DFT results

TiWRe [Cmcm, #63]; DFT (r2SCAN); absorption cross section per unit volume of a small sphere in water from 400 to 700 nm: 9.1 μm²/μm³; absorption cross section per unit volume of a small sphere in water from 700 to 1350 nm: 4.2 μm²/μm³
Zr₂Bi [I4/mmm, #139]; DFT (r2SCAN); D_calc: 9.077 g/cm3; mean nearest-neighbour distance: 2.990 Å; unit cell dimension a: 4.209 Å; cell length c: 16.17 Å; first-shell ⟨d⟩ at the Zr site: 3.218 Å
rhombohedral CaSnF₆ (01-12)/tetragonal CuGaS₂ (101) interface; r2SCAN+rVV10; work of separation: 0.492 J m⁻²; shortest film–substrate distance: 2.01 Å; interface dipole: -1.43 eV
Ba₂LaAlTe₅ [Cmc2₁, #36], T = 300 K; r2SCAN+rVV10; κ_L,a: 2.2 W/mK; lattice contribution to the b-axis thermal conductivity: 0.59 W/mK; phonon thermal conductivity parallel to c: 0.83 W/mK
TeSe2O6 [P21/c]; DFT (r2SCAN); hole effective mass at 18 degrees from the direction perpendicular to the bc plane: 0.36 m_e; m_h* (∥ b): 0.39 m_e; valence-band hole effective mass at an angle of 18° to c: 3.9 m_e
CdGaAlTeS₃ [P1, #1]; r2SCAN+rVV10; electron effective mass m_e* at 12° to [10−1]: 0.23 m_e; electron effective mass m_e* at 17° to [1−10]: 0.25 m_e; electron effective mass m_e* at 14° to [111]: 0.32 m_e
Sc4RhCu2Ga [R-3m]; PET-OMat-S (machine-learned potential); VRH shear modulus G: 40.48 GPa; Young's modulus E in the Hill approximation: 106.2 GPa; second-order elastic constant C11: 153.9 GPa; second-order elastic constant C12: 72.94 GPa; second-order elastic constant C13: 56.06 GPa; second-order elastic constant C33: 172.0 GPa
BaSiAs2 [I-42d], temperature: 600, bands: hse06, carriers: holes, doping: 19; strained cells' stresses (r2SCAN+rVV10); AMSET input longitudinal modulus: 88 GPa
CH₁₀AlFN₂O₆P₂ [Cmcm, #63]; r2SCAN+rVV10; electric field gradient V_zz at N: -0.38 ×10²¹ V/m²; η_Q(N): 0.88; magnitude of C_Q(N): 0.187 MHz; N NQR frequency ν_NQR (highest line): 0.181 MHz; electric field gradient V_zz at Al: 2.27 ×10²¹ V/m²; η_Q(Al): 0.19
BaAl [R-3m, #166]; optB86b-vdW; heat of formation: -0.22 eV per atom
La₂Ag₄Zn₃In [Amm2, #38]; DFT (r2SCAN); density of states within about 0.4 eV of the Fermi energy: 0.626 states/eV per atom; VRH shear modulus G: 9.74 GPa; Young's modulus E in the Hill approximation: 28.01 GPa; Γ-point frequency of the computational cell's topmost phonon branch: 220.8 cm^-1; Poisson's ratio ν_H in the Hill approximation: 0.437; longitudinal acoustic velocity (polycrystalline average): 3.358 km s⁻¹
P63/mmc Ti3Al(0001) on Pnma LaYO3(110); r2SCAN+rVV10 with HSE06 band edges (remark: this method failed a lab check: a barrier's change between two metals on one substrate); E_c − E_F at the interface: 1.84 eV; E_F − E_v at the interface: 4.52 eV